DFT results

Task: estimate the r²SCAN result for Ba6Hf5TaO17N (space group Pmmm).
Answer: cell volume V (30 atoms) 433.2 Å³

Task: estimate the r²SCAN result for Ag2CuAuGa8 (space group I4/mmm).
Answer: cell volume V (24 atoms) 439.0 Å³

Task: estimate the r²SCAN+SOC result for Nb4Hf (space group No. 166).
Answer: cell volume V (hexagonal axes) 280.9 Å³ and number of atoms in the cell 15

Q: What does PBE0 give for NiSO4·H2O (space group C2/c)?
A: The cell volume V (36 atoms) is 349.2 Å³.

Q: What does GGA-PBEsol give for Nb2VMn3 (space group P4/mmm)?
A: The cell volume V is 78.49 Å³ and the number of atoms in the cell is 6.

Q: What does PET-OMat-S (machine-learned potential) give for BiFeO3 (space group R-3c)?
A: The cell volume V (hexagonal axes, Z = 6) is 369.9 Å³.

Task: estimate the r²SCAN result for MoW6N7 (space group No. 187).
Answer: cell volume V (Z = 1) 142.5 Å³ and volume per atom 10.18 Å³

Task: estimate the r²SCAN result for SnSi3 (space group P21/c).
Answer: cell volume V (64 atoms) 1544 Å³

Task: estimate the SevenNet-0 (machine-learned potential) result for double perovskite OsNaBa2O6.
Answer: cell volume V 593.5 Å³ and number of atoms in the cell 40

Task: estimate the GGA-PBEsol result for In3TlLa6 (space group No. 25).
Answer: cell volume V 306.8 Å³ and number of formula units Z 1

Q: What does GGA-PBE give for AsFeNi2O6 (space group R3)?
A: The cell volume V (hexagonal axes) is 293.7 Å³ and the number of atoms in the cell is 30.

Task: estimate the RPBE+D3 result for rutile GeO2 (space group P42/mnm).
Answer: cell volume V (Z = 2) 58.48 Å³

Q: What does r²SCAN give for Ru2CaO6 (space group No. 162)?
A: The cell volume V is 113.9 Å³, the number of formula units Z is 1 and the volume per atom is 12.65 Å³.

Task: estimate the GGA-PBE result for Si2GeSb4 (space group No. 11).
Answer: cell volume V 463.1 Å³, number of formula units Z 2 and volume per atom 33.08 Å³

Task: estimate the r²SCAN result for Bi2Sb4O8S (space group No. 2).
Answer: cell volume V (15 atoms) 281.7 Å³

Q: What does r²SCAN+rVV10 give for RuCoV2 (space group No. 123)?
A: The cell volume V is 50.67 Å³, the number of formula units Z is 1 and the volume per atom is 12.67 Å³.

Q: What does SevenNet-l3i5 (machine-learned potential) give for ScTa3 (space group Fm-3m)?
A: The cell volume V (Z = 4) is 304.5 Å³.

Task: estimate the SevenNet-0 (machine-learned potential) result for corundum vanadium trioxide (remark: doubtful: it relaxed to a cell whose proportions differ from the given one's by over 8%).
Answer: cell volume V (hexagonal axes, 30 atoms) 322.0 Å³ and volume per atom 10.73 Å³

Task: estimate the r²SCAN result for SrCu8P4 (space group I4/m).
Answer: cell volume V 386.4 Å³ and number of atoms in the cell 26

Q: What does PET-OMAD-S (machine-learned potential) give for Ag2ScY (space group No. 123)?
A: The cell volume V is 84.74 Å³ and the number of formula units Z is 1.

Task: estimate the SevenNet-0 (machine-learned potential) result for Hf4BN (space group No. 65).
Answer: cell volume V (Z = 2) 202.4 Å³

Q: What does PET-OMat-S (machine-learned potential) give for Sc2InAlN4 (space group Cmmm)?
A: The cell volume V is 178.7 Å³, the number of atoms in the cell is 16 and the volume per atom is 11.17 Å³.

Q: What does r²SCAN give for Mn6N (space group No. 12)?
A: The cell volume V is 184.4 Å³ and the number of formula units Z is 2.

Task: estimate the optB88-vdW result for Rh3Ga (space group No. 139).
Answer: cell volume V 112.7 Å³ and number of atoms in the cell 8

Q: What does GGA-PBEsol give for CoMgO2 (space group No. 123)?
A: The cell volume V is 38.50 Å³ and the number of atoms in the cell is 4.

Q: What does r²SCAN+rVV10 give for HgAs2 (space group I4122)?
A: The cell volume V is 304.0 Å³ and the number of atoms in the cell is 12.

Q: What does r²SCAN+rVV10 give for CdAsO2Cl (space group No. 11)?
A: The cell volume V is 166.1 Å³ and the number of atoms in the cell is 10.

Q: What does SevenNet-0 (machine-learned potential) give for Si2P2O (space group No. 36)?
A: The cell volume V (20 atoms) is 382.1 Å³.

Q: What does r²SCAN give for magnesium metaphosphate (space group No. 162)?
A: The cell volume V (9 atoms) is 77.91 Å³.

Task: estimate the r²SCAN result for GeSi2N4 (space group No. 176).
Answer: cell volume V 462.0 Å³ and number of atoms in the cell 42

Task: estimate the GGA-PBEsol result for Pt2SrBaGe6 (space group No. 38).
Answer: cell volume V 413.6 Å³ and number of formula units Z 2

Task: estimate the optB86b-vdW result for cinnabar-type mercuric selenide (space group No. 152).
Answer: cell volume V 158.4 Å³, number of atoms in the cell 6 and volume per atom 26.40 Å³